{"compound": "AlGaMnSeTe3", "space_group": "P3m1, trigonal", "method": "r²SCAN+rVV10", "largest site-resolved magnetic moment [μB]": 4.31, "magnetisation μ0M [T]": 0.00, "absolute DOS spin polarization at EF [%]": 0.00, "energy gain of the FM state over the most stable alternative spin configuration [meV per magnetic atom]": -25}
{"compound": "Ag3AsS4", "space_group": "Pmn2_1, orthorhombic", "method": "r2SCAN", "Kurtz–Perry effective second-harmonic generation coefficient dKP [pm/V]": 29.8, "maximum second-order NLO coefficient d for co-polarized fundamental and SH waves [pm/V]": 60.6, "Miller δ [pm/V]": 0.111}
{"compound": "LaPtSn3 intermetallic", "space_group": "Cmmm, orthorhombic", "method": "r2SCAN", "⟨ε2^inter⟩ (800–2500 nm)": 28}
{"compound": "delafossite CuGaO2", "space_group": "R-3m", "system": "Mg on Cu's site", "method": "r²SCAN with HSE06 band edges", "remark": "further charges may be stable", "charge-state transition level (0/+1) referenced to the VBM [eV]": 2.38, "charge-state transition level (0/+1) under the CBM [eV]": 0.07}
{"compound": "MgHfF6 (magnesium hafnium fluoride)", "space_group": "P-31c, trigonal", "method": "HSE06+BSE", "exciton binding energy (lowest direct state) [eV]": 3.485, "lowest optically allowed excitonic transition energy [eV]": 7.374, "strong-absorption edge at α = 10 × 10⁴ cm⁻¹ [eV]": 7.505, "reflectivity at 589 nm [%]": 4.188, "refractive index at a wavelength of 589 nm": 1.515}
{"compound": "Bi4ZnO9", "space_group": "P2/c", "method": "HSE06", "calculated bandgap [eV]": 2.60}
{"compound": "Sc3Co2Ge4 (scandium cobalt germanide)", "space_group": "C2/m, monoclinic", "method": "r2SCAN", "E_f [eV per atom]": -0.67}
{"compound": "TiIrRhPt", "space_group": "Pmmm", "system": "-1.5% uniaxial strain along [100]", "method": "r2SCAN", "cell volume per atom [Å³/atom]": 14.3}
{"compound": "GaPSe4", "space_group": "C2221", "method": "r²SCAN+rVV10", "⟨V_Bader⟩(Ga) [Å³]": 14.7, "⟨V_Bader⟩(P) [Å³]": 15.2, "⟨V_Bader⟩(Se) [Å³]": 30.9}
{"compound": "monoclinic LaNbO4", "system": "substitutional Hf on the Nb site, site fraction 1/4", "method": "CAM-B3LYP", "M_tot per cell [μB]": 1, "largest on-site spin moment [μB]": 0.476}
{"compound": "Sr2PtAlO6 (strontium platinum aluminum oxide)", "space_group": "P-1, triclinic", "method": "r2SCAN", "450 nm reflectance [%]": 14, "550 nm reflectance [%]": 12, "633 nm reflectance [%]": 10, "650 nm reflectance [%]": 10}
{"compound": "hexagonal Gd2O3", "space_group": "P-3m1", "system": "+1% biaxial strain in the (10-10) plane", "method": "HSE06+BSE", "remark": "doubtful", "exciton binding energy (lowest direct state) [eV]": 0.778}
{"compound": "BN", "space_group": "Fmm2, orthorhombic", "system": "negative charge carriers (e⁻)", "method": "HSE06 + spin-orbit coupling", "max. power factor/τ (T = 300 K) [×10¹⁰ W/(m K² s)]": 5.4, "max. power factor/τ (T = 600 K) [×10¹⁰ W/(m K² s)]": 15, "max. power factor/τ (T = 900 K) [×10¹⁰ W/(m K² s)]": 28}
{"compound": "ZnGa2Te2Se2", "space_group": "C2", "method": "HSE06", "calculated bandgap [eV]": 1.72}
{"compound": "Ni4RhZn5", "space_group": "P4/mmm", "method": "r2SCAN", "unscreened plasma energy of the conduction electrons [eV]": 4.94, "lowest principal unscreened plasma frequency [eV]": 4.22, "energy of the lowest plasmon mode [eV]": 13.73, "−Re(ε)/Im(ε) at a wavelength of 633 nm": 0.45, "solar absorptance αs (opaque) [%]": 37, "visible light transmittance of a 10 nm film [%]": 32}
{"compound": "YPd3Au2 intermetallic", "space_group": "Cmmm, orthorhombic", "method": "r2SCAN", "reflection dip wavelength λ_dip [nm]": 400, "reflectivity at the dip wavelength [%]": 45}